Calculated properties

[r2SCAN meta-GGA] Ca3La4Rh3 (I-43d, no. 220): unit-cell volume = 1140 Å³, number of atoms in the cell = 40
[HSE06 hybrid DFT] Ge2Te3 (C2/c, no. 15): cell volume (Z = 8) = 1568 Å³
[HSE06 hybrid DFT] BaV2P2 (I4/mmm): unit-cell volume (10 atoms) = 192.7 Å³, volume per atom = 19.27 Å³
[DFT (PBE)] Na2TaNbAs4 (C2/m): cell volume V = 335.3 Å³, number of formula units Z = 2
[r2SCAN meta-GGA] β-Ga2O3 (C2/m, no. 12): volume of the unit cell (20 atoms) = 210.0 Å³
[r2SCAN meta-GGA] Al2B2N3As (Cm, no. 8): volume of the unit cell = 198.6 Å³, number of atoms in the cell = 16, volume per atom = 12.41 Å³
[DFT (PBE)] Ca5Hg3 (I4/mcm, no. 140): unit cell volume (Z = 4) = 1004 Å³
[PET-MAD-S 1.6 (machine-learned potential)] VMoO5 (I4mm, no. 107): cell volume = 228.7 Å³, number of formula units Z = 2, volume per atom = 16.33 Å³
[PET-OMat-S (machine-learned potential)] Cd3GaN (Pm-3m, no. 221): unit cell volume (Z = 1) = 101.0 Å³
[DFT (PBEsol)] LaY3Ag2 (P4/mmm, no. 123): volume of the conventional unit cell (6 atoms) = 157.6 Å³, volume per atom = 26.26 Å³
[r2SCAN meta-GGA] MgZnTe2 (R3m): unit cell volume (hexagonal axes) = 745.6 Å³, number of atoms in the cell = 24, volume per atom = 31.07 Å³
[DFT (PBEsol)] Sn3SiO8 (P2): cell volume V = 129.8 Å³, number of atoms in the cell = 12, volume per atom = 10.82 Å³
[DFT (PBEsol)] Zn6SSeTe4 (Cm): volume of the conventional unit cell = 625.8 Å³, number of formula units Z = 2, volume per atom = 26.08 Å³
[PET-OMAD-S (machine-learned potential)] Ca2Cu2AsSb (Pmma, no. 51): cell volume = 251.6 Å³, number of atoms in the cell = 12
[PET-OMat-S+D3(BJ) (machine-learned potential)] Mg4SSe2Te (Pm, no. 6): cell volume (8 atoms) = 211.4 Å³
[r2SCAN meta-GGA] Ba2CoWO6 (Fm-3m, no. 225): unit cell volume = 532.0 Å³, number of formula units Z = 4
[SevenNet-l3i5 (machine-learned potential)] SbP5 (P21/m): unit cell volume = 265.8 Å³, number of atoms in the cell = 12
[DFT (PBEsol)] Ni3PtSi4 (Pm): unit cell volume = 100.8 Å³, number of formula units Z = 1, volume per atom = 12.61 Å³
[PET-OMAD-S+D3(BJ) (machine-learned potential)] 2H-WSe2: conventional cell volume = 113.0 Å³, number of atoms in the cell = 6
[r2SCAN meta-GGA] Ru2MnIn (I4/mmm, no. 139): unit cell volume = 253.8 Å³, number of atoms in the cell = 16, volume per atom = 15.86 Å³
[DFT (PBE)] BaSrZrRuO6 (Cm): unit-cell volume (20 atoms) = 276.6 Å³
[r2SCAN meta-GGA] CrAlGe (Fdd2, no. 43): unit cell volume (24 atoms) = 353.0 Å³, volume per atom = 14.71 Å³
[r2SCAN meta-GGA] TiSiC2 (R3m, no. 160): unit cell volume (hexagonal axes) = 140.8 Å³, number of atoms in the cell = 12
[r2SCAN+D4] MgCd4S5 (I-4, no. 82): unit cell volume = 490.5 Å³, number of formula units Z = 2, volume per atom = 24.52 Å³